Simulation summary

Compound; Symmetry; Theory; Result
K3La2PaS6; C2/m, No. 12; r2SCAN+rVV10; "energy above hull 40 meV/atom; cohesive energy 5.08 eV/atom; states at Fermi level 0.49 per eV per atom; unenhanced Sommerfeld coefficient 13.9 mJ/(mol K²); density 4.09 g/cm³; formation energy with spin-orbit coupling -2.029 eV/atom"
AuPdZn2; P4/mmm, No. 123; DFT-r2SCAN; "energy above hull 9 meV/atom; cohesive energy 3.02 eV/atom; states at Fermi level 0.28 per eV per atom; unenhanced Sommerfeld coefficient 2.68 mJ/(mol K²); density 12.2 g/cm³; formation energy with spin-orbit coupling -0.407 eV/atom"
KCd(CO3)2; C2/c; DFT-r2SCAN; "energy above hull 78 meV/atom; cohesive energy 4.89 eV/atom; states at Fermi level 0.28 per eV per atom; unenhanced Sommerfeld coefficient 6.6 mJ/(mol K²); density 3.26 g/cm³"
YAu2Si2; I4/mmm; DFT-r2SCAN; "energy above hull 7 meV/atom; cohesive energy 4.66 eV/atom; states at Fermi level 0.23 per eV per atom; unenhanced Sommerfeld coefficient 2.75 mJ/(mol K²); density 9.74 g/cm³; formation energy with spin-orbit coupling -0.619 eV/atom"
Nd2RhSi3; P6/mmm, No. 191; DFT-r2SCAN; "energy above hull 0.0 meV/atom; states at Fermi level 0.39 per eV per atom; unenhanced Sommerfeld coefficient 5.52 mJ/(mol K²); density 6.37 g/cm³"
Ba4ClO18Os6; I23, No. 197; DFT-r2SCAN; "energy above hull 0.0 meV/atom; cohesive energy 5.62 eV/atom; states at Fermi level 0.20 per eV per atom; unenhanced Sommerfeld coefficient 13.3 mJ/(mol K²); density 8.06 g/cm³; formation energy with spin-orbit coupling -1.859 eV/atom"
Hf5P2Te4; R-3m; r2SCAN+rVV10; "energy above hull 45 meV/atom; cohesive energy 5.68 eV/atom; states at Fermi level 0.24 per eV per atom; unenhanced Sommerfeld coefficient 6.3 mJ/(mol K²); density 9.67 g/cm³; formation energy with spin-orbit coupling -1.081 eV/atom"
Ni12Y; I4/mmm, No. 139; DFT-r2SCAN; "energy above hull 46 meV/atom; cohesive energy 4.70 eV/atom; states at Fermi level 1.47 per eV per atom; unenhanced Sommerfeld coefficient 45.1 mJ/(mol K²); density 8.56 g/cm³"
Ag5Zr4; I4/mmm, No. 139; DFT-r2SCAN; "energy above hull 120 meV/atom; cohesive energy 4.11 eV/atom; states at Fermi level 0.65 per eV per atom; unenhanced Sommerfeld coefficient 13.86 mJ/(mol K²); density 8.36 g/cm³"
Ca2GaRh3Si4; P-4m2, No. 115; DFT-r2SCAN; "energy above hull 108 meV/atom; cohesive energy 4.97 eV/atom; states at Fermi level 0.51 per eV per atom; unenhanced Sommerfeld coefficient 11.9 mJ/(mol K²); density 5.60 g/cm³"
CaAu2Si2; I4/mmm; DFT-r2SCAN; "energy above hull 0.0 meV/atom; cohesive energy 4.16 eV/atom; states at Fermi level 0.26 per eV per atom; unenhanced Sommerfeld coefficient 3.05 mJ/(mol K²); density 8.63 g/cm³; formation energy with spin-orbit coupling -0.530 eV/atom"
La5P4F; I4; r2SCAN+rVV10; "energy above hull 24 meV/atom; cohesive energy 5.67 eV/atom; states at Fermi level 0.33 per eV per atom; unenhanced Sommerfeld coefficient 7.9 mJ/(mol K²); density 5.31 g/cm³"
AlRuY; Pnma, No. 62; DFT-r2SCAN; "energy above hull 9 meV/atom; cohesive energy 5.26 eV/atom; states at Fermi level 0.64 per eV per atom; unenhanced Sommerfeld coefficient 4.50 mJ/(mol K²); density 6.35 g/cm³"
Ac3La2N4; P-3m1, No. 164; r2SCAN+rVV10; "energy above hull 6 meV/atom; cohesive energy 5.66 eV/atom; states at Fermi level 0.26 per eV per atom; unenhanced Sommerfeld coefficient 5.49 mJ/(mol K²); density 8.36 g/cm³; formation energy with spin-orbit coupling -1.313 eV/atom"
Ni6In2C; Fm-3m; DFT-r2SCAN; "energy above hull 0.0 meV/atom; cohesive energy 4.59 eV/atom; states at Fermi level 0.76 per eV per atom; unenhanced Sommerfeld coefficient 16.02 mJ/(mol K²); density 9.28 g/cm³"
Ge4La3; Immm, No. 71; DFT-r2SCAN; "energy above hull 41 meV/atom; cohesive energy 4.75 eV/atom; states at Fermi level 0.48 per eV per atom; unenhanced Sommerfeld coefficient 7.91 mJ/(mol K²); density 6.53 g/cm³"
RbCr2HfO8; C2/m; r2SCAN+U; "energy above hull 67 meV/atom; states at Fermi level 0.24 per eV per atom; unenhanced Sommerfeld coefficient 6.8 mJ/(mol K²); density 3.91 g/cm³; formation energy with spin-orbit coupling -2.331 eV/atom"
BiInTi6; Amm2, No. 38; DFT-r2SCAN; "energy above hull 9 meV/atom; cohesive energy 4.28 eV/atom; states at Fermi level 0.74 per eV per atom; unenhanced Sommerfeld coefficient 13.84 mJ/(mol K²); density 6.85 g/cm³; formation energy with spin-orbit coupling -0.169 eV/atom"
Ge4La2Ni3Sc; P-4m2, No. 115; DFT-r2SCAN; "energy above hull 87 meV/atom; cohesive energy 4.88 eV/atom; states at Fermi level 0.50 per eV per atom; unenhanced Sommerfeld coefficient 11.8 mJ/(mol K²); density 7.04 g/cm³"
Cu3La3Zn8; Immm, No. 71; DFT-r2SCAN; "energy above hull 57 meV/atom; cohesive energy 2.80 eV/atom; states at Fermi level 0.54 per eV per atom; unenhanced Sommerfeld coefficient 17.6 mJ/(mol K²); density 7.23 g/cm³"
Hf2IrNi2; P4/mbm, No. 127; DFT-r2SCAN; "energy above hull 87 meV/atom; cohesive energy 6.47 eV/atom; states at Fermi level 0.86 per eV per atom; unenhanced Sommerfeld coefficient 10.15 mJ/(mol K²); density 14.64 g/cm³; formation energy with spin-orbit coupling -0.646 eV/atom"
ScPt2Cu; P4/mmm; DFT-r2SCAN; "energy above hull 0.0 meV/atom; cohesive energy 5.77 eV/atom; states at Fermi level 0.16 per eV per atom; unenhanced Sommerfeld coefficient 1.52 mJ/(mol K²); density 13.75 g/cm³; formation energy with spin-orbit coupling -0.929 eV/atom"
PPa6S5; C2/m, No. 12; DFT-r2SCAN; "energy above hull 0.0 meV/atom; cohesive energy 6.40 eV/atom; states at Fermi level 1.45 per eV per atom; unenhanced Sommerfeld coefficient 41.0 mJ/(mol K²); density 10.36 g/cm³; formation energy with spin-orbit coupling -1.721 eV/atom"
Ti5Si2P; I4/mcm; DFT-r2SCAN; "energy above hull 49 meV/atom; cohesive energy 5.42 eV/atom; states at Fermi level 0.77 per eV per atom; unenhanced Sommerfeld coefficient 14.48 mJ/(mol K²); density 4.54 g/cm³"
AsISrYb; R3m, No. 160; r2SCAN+rVV10; "energy above hull 35 meV/atom; cohesive energy 3.81 eV/atom; states at Fermi level 0.44 per eV per atom; unenhanced Sommerfeld coefficient 4.20 mJ/(mol K²); density 6.06 g/cm³; formation energy with spin-orbit coupling -1.612 eV/atom"
Ba3PuS9U2; C2/m, No. 12; r2SCAN+rVV10; "energy above hull 77 meV/atom; cohesive energy 5.40 eV/atom; states at Fermi level 0.30 per eV per atom; unenhanced Sommerfeld coefficient 10.6 mJ/(mol K²); density 5.56 g/cm³; formation energy with spin-orbit coupling -2.072 eV/atom"
AsCaIr; Cmcm, No. 63; DFT-r2SCAN; "energy above hull 35 meV/atom; cohesive energy 4.88 eV/atom; states at Fermi level 0.29 per eV per atom; unenhanced Sommerfeld coefficient 2.01 mJ/(mol K²); density 8.96 g/cm³; formation energy with spin-orbit coupling -0.837 eV/atom"
W4Mo4Cr; Fmmm; DFT-r2SCAN; "energy above hull 80 meV/atom; cohesive energy 6.36 eV/atom; states at Fermi level 0.47 per eV per atom; unenhanced Sommerfeld coefficient 9.99 mJ/(mol K²); density 14.07 g/cm³; formation energy with spin-orbit coupling 0.081 eV/atom"
Cu15Ni; P-6m2, No. 187; DFT-r2SCAN; "energy above hull 16 meV/atom; cohesive energy 3.93 eV/atom; states at Fermi level 0.37 per eV per atom; unenhanced Sommerfeld coefficient 14.1 mJ/(mol K²); density 9.23 g/cm³"
CaRu2V; P4/mmm, No. 123; DFT-r2SCAN; "energy above hull 157 meV/atom; cohesive energy 4.87 eV/atom; states at Fermi level 0.52 per eV per atom; unenhanced Sommerfeld coefficient 4.88 mJ/(mol K²); density 7.50 g/cm³"
EuGaRbTe3; Cmcm, No. 63; r2SCAN+rVV10; "energy above hull 47 meV/atom; cohesive energy 3.47 eV/atom; states at Fermi level 0.45 per eV per atom; unenhanced Sommerfeld coefficient 6.42 mJ/(mol K²); density 5.22 g/cm³; formation energy with spin-orbit coupling -1.173 eV/atom"
PdSeSn; P213, No. 198; DFT-r2SCAN; "energy above hull 10 meV/atom; cohesive energy 3.81 eV/atom; states at Fermi level 0.12 per eV per atom; unenhanced Sommerfeld coefficient 0.84 mJ/(mol K²); density 7.96 g/cm³; formation energy with spin-orbit coupling -0.506 eV/atom"